Formula & Symmetry & Method & Remark & Result \\
\hline
Mg2KAlTe4 & I-42m & HSE06 & - & unit cell volume (16 atoms) 559.0 Å³ \\
La2Zn3Hg5 & C2 & MACE-MPA-0 (machine-learned potential) & - & volume of the unit cell 482.5 Å³; number of formula units Z 2 \\
Cd2MnO3 & Immm & PBE+U & - & volume of the unit cell 155.3 Å³; number of atoms in the cell 12; volume per atom 12.94 Å³ \\
Y2CSe & P6_3/mmc & HSE06 & - & volume of the conventional unit cell 161.4 Å³; number of atoms in the cell 8 \\
InB2N3 & Cmc2_1 & PET-MAD-S 1.6 (machine-learned potential) & - & unit cell volume (Z = 4) 195.9 Å³ \\
AlMoO3 & R-3 & r²SCAN+U+rVV10 & - & unit cell volume (hexagonal axes, Z = 6) 302.4 Å³ \\
B20 rhenium monosilicide & - & PBEsol & - & cell volume V 107.7 Å³; number of atoms in the cell 8; volume per atom 13.46 Å³ \\
SnSi7C8 & Cm & LDA & - & volume of the conventional unit cell 341.2 Å³; number of formula units Z 2; volume per atom 10.66 Å³ \\
K2NbO3F & I4mm & PBEsol & - & cell volume 212.6 Å³; number of formula units Z 2 \\
WMoS3Se & P3m1 & GFN1-xTB (tight binding) & doubtful: it relaxed to a cell whose proportions differ from the given one's by over 8% & unit cell volume 106.3 Å³; number of formula units Z 1; volume per atom 17.72 Å³ \\
bismuth triiodide & C2/m & r²SCAN+D4 & - & cell volume (16 atoms) 706.4 Å³ \\
KMgN3O6 & R3 & LDA & - & unit cell volume (hexagonal axes, Z = 3) 367.2 Å³ \\
BaTaS3 & P6_3/mmc & r²SCAN+rVV10 & - & volume of the conventional unit cell 231.9 Å³; number of formula units Z 2; volume per atom 23.19 Å³ \\
palladium silicide & P4/nmm & r²SCAN+SOC & - & cell volume V 87.55 Å³; number of atoms in the cell 6 \\
Mn2Co & P-3m1 & PBEsol & doubtful & cell volume V 66.78 Å³; number of atoms in the cell 6 \\
NbTa4PtAl2 & Pm & r2SCAN & - & unit cell volume 134.6 Å³; number of formula units Z 1 \\